Br3Sb (space group R-3) by r²SCAN+rVV10, calibrated → δIS(¹²¹Sb) -8.15 mm/s